DFT results

Q: What does PBEsol+DMFT give for TiV₂SiC₄ [Pmm2]?
A: The electronic specific heat coefficient is 9.904 mJ/(mol K²).

Q: What does r2SCAN give for Y₃IrGa₃Si₂ [P6̄2m]?
A: The E_above_hull is 62 meV atom⁻¹, the crystal binding energy relative to isolated atoms is 5.00 eV atom⁻¹, the density of states at the Fermi level is 0.22 per eV per atom, the band-structure Sommerfeld coefficient γ_band is 4.59 mJ/(mol K²), the theoretical density is 6.97 g/cm^3 and the ΔE_f with SOC is -0.849 eV atom⁻¹.

Q: What does r2SCAN+rVV10 give for YIn2GeTe4 [P2/m]?
A: The E_above_hull is 135 meV atom⁻¹, the crystal binding energy relative to isolated atoms is 3.60 eV atom⁻¹, the density of states at the Fermi level is 0.37 per eV per atom, the band-structure Sommerfeld coefficient γ_band is 7.04 mJ/(mol K²), the theoretical density is 6.16 g/cm^3 and the ΔE_f with SOC is -0.625 eV atom⁻¹.

Q: What does r2SCAN give for Ba₂Nb₂O₇ [Cmc2₁]?
A: The isochoric molar heat capacity at 50 K is 47 J/(mol K), the isochoric molar heat capacity at 100 K is 107 J/(mol K), the isochoric molar heat capacity at 200 K is 182 J/(mol K), the isochoric molar heat capacity at 298 K is 219 J/(mol K), the isochoric molar heat capacity at 600 K is 256 J/(mol K) and the isochoric molar heat capacity at 1000 K is 267 J/(mol K).